DFT results

| crystal | space group | case | theory | remark | result |
|---|---|---|---|---|---|
| 2H-MoS₂ | - | (V_S–V_S) defect complex | HSE06 | - | transition level ε(0/−) measured from the VBM 0.70 eV; transition level ε(0/−) measured down from the CBM 0.74 eV |
| monoclinic HfO2 | P21/c | S on O's site next to Ta on Hf's site | HSE06 | a level of S_O–Ta_Hf may be missing | transition level ε(3+/+) measured from the VBM 1.74 eV; transition level ε(3+/+) measured down from the CBM 3.94 eV; transition level ε(+/0) measured from the VBM 4.31 eV; transition level ε(+/0) measured down from the CBM 1.38 eV; transition level ε(0/−) measured from the VBM 4.89 eV; transition level ε(0/−) measured down from the CBM 0.80 eV |
| Ag₂WO₄ | Pnnm | point defect V_O, 8h position, fractional coordinates 0.19, 0.42, 0.26 | HSE06 | - | transition level ε(2+/0) measured from the VBM 1.82 eV; transition level ε(2+/0) measured down from the CBM 1.08 eV; transition level ε(0/−) measured from the VBM 2.43 eV; transition level ε(0/−) measured down from the CBM 0.47 eV |
| BiInSe3 | Cmc21 | Se vacancy, site 4a at 0 0.08 0.34 | HSE06 | further charges may be stable | transition level ε(2+/0) measured from the VBM 1.16 eV; transition level ε(2+/0) measured down from the CBM 0.33 eV |
| monoclinic Ga₂S₃ | Cc | point defect Sn_Ga, on the 4a site, fractional coordinates 0, 0.07, 0 | DD-RSH-CAM | - | transition level ε(+/0) measured from the VBM 2.24 eV; transition level ε(+/0) measured down from the CBM 1.29 eV; transition level ε(0/−) measured from the VBM 2.33 eV; transition level ε(0/−) measured down from the CBM 1.19 eV |
| ilmenite-type ZnSnO₃ | R-3 | point defect Ce_Zn | HSE06 | further charges may be stable | transition level ε(2+/+) measured from the VBM 2.39 eV; transition level ε(2+/+) measured down from the CBM 0.97 eV |
| ZnTiF₆ | R-3 | point defect Fᵢ | HSE06 | - | transition level ε(+/0) measured from the VBM 1.26 eV; transition level ε(+/0) measured down from the CBM 5.28 eV; transition level ε(0/−) measured from the VBM 2.21 eV; transition level ε(0/−) measured down from the CBM 4.33 eV |
| monoclinic ZrO₂ | - | (Mg_Zr–Ta_Zr) defect complex | PBE0 | the host may rearrange around Mg_Zr–Ta_Zr(+1) | transition level ε(+/−) measured from the VBM 1.55 eV |